Simulation summary

Pb2RbCsSb2 [P3m1] was studied in r2SCAN+rVV10, where its conduction-band density-of-states effective mass equals 0.61 m₀, its effective density of states at the conduction band edge at room temperature equals 1.2e+19 cm^-3, its energy separation between the two lowest conduction bands equals 0.06 eV, its hole effective mass equals 0.37 m₀, its hole density-of-states effective mass equals 1.2 m₀ and its VB effective density of states at room temperature equals 3.2e+19 cm^-3.
Within DFT (r2SCAN), Y8CSe3S3 [R-3m] is found to have an interband ε2 at 0.5 eV of 42, an interband ε2 at 0.75 eV of 30, an interband ε2 at 1 eV of 24, an interband ε2 at 1.25 eV of 19, an interband ε2 at 1.5 eV of 15 and an interband ε2 at 2 eV of 6.2.
A (100) slab of AlMn5 [Cmmm] was studied in DFT (r2SCAN), where its γ_surf equals 1.67 J m-2.
Ni2PdPt3 [P4/mmm] was studied in DFT (r2SCAN), where its interband ε2 at 3 eV equals 12 and its interband ε2 at 5 eV equals 4.9.
Within r2SCAN and r2SCAN+rVV10, Hg2MgTe3 [Cmc21] (remark: signs depend on the cell's orientation) is found to have an ionic contribution to the Pockels coefficient r33 of -5.07 pm/V, an ionic contribution to the Pockels coefficient r23 of 2.54 pm/V, an ionic contribution to the Pockels coefficient r51 of 2.10 pm/V, an ionic contribution to the Pockels coefficient r42 of 1.56 pm/V and an ionic contribution to the Pockels coefficient r13 of 1.57 pm/V.
Within HSE03, a (100) slab of Rb5H3Cl2 [C2/m] (18.7 Å thick layer) is found to have a calculated band gap Eg of 2.55 eV.
Hole carriers in NiNbAs [Pnma] was studied in r2SCAN+SOC (remark: The undoped crystal's own electrons and holes change the coefficient by 10 μV/K or more up to 10²¹ per cm³ at 300 K, up to 10²¹ at 600 K and up to 10²¹ at 900 K, and the second set's often at heavier doping and lower temperature too. Those values, of which some even have their sign reversed, hang on the overlap, and on giving electrons and holes the same relaxation time. r2SCAN can close a real gap. HSE06 gives these bands no gap), where its thermopower at 600 K for a doping level of 1e+18 cm⁻³ equals 4 μV/K, its thermopower at 600 K for a doping level of 1e+19 cm⁻³ equals 5 μV/K, its thermopower at 600 K for a doping level of 1e+20 cm⁻³ equals 9 μV/K and its thermopower at 600 K for a doping level of 1e+21 cm⁻³ equals 37 μV/K.
Within rVV10, Ge4SSeTe2 [Pm] is found to have a lowest zone-center optical phonon frequency (negative if imaginary) of 20.62 1/cm.